Bi₄STe₅ [Cm, No. 8] was studied in the RPA on parting layers (on PBEsol's orbitals, with r2SCAN+rVV10's spacing and relaxation), where its RPA exfoliation energy equals 16.5 meV/Å².